Computed values

compound; space group; functional; cell volume V (Z = 4) [Å³]
TaReS2Te2; Imm2; r2SCAN; 554.5